Calculated properties

Bi2 I1 La1 O4 (P4/mmm) (temperature: 300) was studied in hybrid DFT (HSE06), where its lattice thermal conductivity along c at 300 K by the Boltzmann equation in HSE06 equals 1.04 W/(m K).